compound & symmetry & case & theory & result \\
\hline
Ba2ZrFeO6 & I4/mmm & neutral N interstitial, 30-atom cell & r²SCAN & mean density of states in a window of roughly ±0.4 eV centred on E_F 0.122 states/eV per atom; spin polarisation near the Fermi level 71.73 %; total magnetization of the cell 13 Bohr magnetons; maximum local spin moment 3.841 Bohr magnetons \\
Au7Bi & Fm-3m & Sb substituting for Bi, 1 in 4 & r²SCAN & mean density of states in a window of roughly ±0.4 eV centred on E_F 0.308 states/eV per atom \\
TiSn3SSe7 & Pm & - & r²SCAN+D3(BJ) & mean density of states in a window of roughly ±0.4 eV centred on E_F 0.279 states/eV per atom \\
Au5Al2 & P-1 & Sn substituting for Al, 1 in 8 & HSE & mean density of states in a window of roughly ±0.4 eV centred on E_F 0.218 states/eV per atom \\
IrIn8O8 & I4/mmm, #139 & neutral interstitial carbon atom, 34-atom cell & r²SCAN+D3(BJ)-ATM & mean density of states in a window of roughly ±0.4 eV centred on E_F 0.004 states/eV per atom; total magnetization of the cell 0.000 Bohr magnetons; maximum local spin moment 0.000 Bohr magnetons \\
Pb3Si4Ge7 & R3m & - & DFT-LDA & mean density of states in a window of roughly ±0.4 eV centred on E_F 0.130 states/eV per atom \\
TiVInC & P-3m1, #164 & tin dopant on an indium site, 1 in 8 & r²SCAN+rVV10 & mean density of states in a window of roughly ±0.4 eV centred on E_F 0.521 states/eV per atom \\
Zr3AlC & Cmcm, #63 & hafnium dopant on a zirconium site (15-fold site), 1 in 18 & WC & mean density of states in a window of roughly ±0.4 eV centred on E_F 0.711 states/eV per atom \\
D022 TiAl3 & I4/mmm, #139 & tin dopant on a titanium site, 1 in 9 & r²SCAN+rVV10 & mean density of states in a window of roughly ±0.4 eV centred on E_F 0.394 states/eV per atom \\
ordered InAs0.375Sb0.625 & P-1, #2 & tellurium dopant on an antimony site (site 3 of 3), 20% Te & GGA-PBEsol & mean density of states in a window of roughly ±0.4 eV centred on E_F 0.495 states/eV per atom \\
PdIn & Pm-3m, #221 & tungsten dopant on an indium site, 1 in 16 & GGA-PBEsol & mean density of states in a window of roughly ±0.4 eV centred on E_F 0.492 states/eV per atom \\
WN & Pm-3m & neutral W vacancy, 48-atom cell & r²SCAN & mean density of states in a window of roughly ±0.4 eV centred on E_F 0.247 states/eV per atom \\
Hf2WAl2Ga & C2/m & - & r²SCAN & mean density of states in a window of roughly ±0.4 eV centred on E_F 0.535 states/eV per atom; G_Hill 102.7 GPa; E_VRH 252.5 GPa; mixing enthalpy with respect to R-3m Hf2WAl3 and R-3m Hf2WGa3 -10.12 meV atom⁻¹; polycrystalline Poisson's ratio ν (Hill average) 0.230; longitudinal sound velocity v_l (polycrystalline) 5.239 km/s \\
AuAg2 & I4_1/amd, #141 & neutral silver-on-gold antisite, 24-atom cell & HSE & mean density of states in a window of roughly ±0.4 eV centred on E_F 0.257 states/eV per atom \\
Zr6Sn2O & P4/mnc, #128 & neutral tin vacancy, 36-atom cell & r²SCAN+SOC & mean density of states in a window of roughly ±0.4 eV centred on E_F 0.754 states/eV per atom \\
TiVWCo & Imm2, #44 & - & rev-vdW-DF2 & mean density of states in a window of roughly ±0.4 eV centred on E_F 0.805 states/eV per atom \\
Zr5Ge3 & P6_3/mcm, #193 & - & r²SCAN+D3(BJ)-ATM+SOC & mean density of states in a window of roughly ±0.4 eV centred on E_F 0.496 states/eV per atom \\
La3YNi14 & R3m & - & r²SCAN & mean density of states in a window of roughly ±0.4 eV centred on E_F 0.820 states/eV per atom; spin polarisation near the Fermi level -33.95 %; maximum local spin moment 0.447 Bohr magnetons; mixing enthalpy with respect to R-3m Y2Ni7 and R-3m La2Ni7 6.760 meV atom⁻¹ \\
Fe3Al2Si & P6_3/mmc, #194 & - & GGA-PBEsol & mean density of states in a window of roughly ±0.4 eV centred on E_F 0.628 states/eV per atom; spin polarisation near the Fermi level -33.26 %; maximum local spin moment 1.479 Bohr magnetons \\
Ti3TaSe8 & P-3m1, #164 & - & HSE & mean density of states in a window of roughly ±0.4 eV centred on E_F 0.257 states/eV per atom \\
NiAlGe & F-43m, #216 & zinc dopant on a nickel site, 1 in 8 & r²SCAN & mean density of states in a window of roughly ±0.4 eV centred on E_F 0.273 states/eV per atom \\
SrMg6Au4 & P-6m2, #187 & neutral magnesium-on-gold antisite (9-fold site), 33-atom cell & r²SCAN & mean density of states in a window of roughly ±0.4 eV centred on E_F 0.427 states/eV per atom \\
LaY5Sb6 & C2/m & - & MS-PBEl & mean density of states in a window of roughly ±0.4 eV centred on E_F 0.150 states/eV per atom \\
Y3Sc3Zn2N2 & R-3m, #166 & 2 + 2 superlattice & HISS & mean density of states in a window of roughly ±0.4 eV centred on E_F 0.312 states/eV per atom \\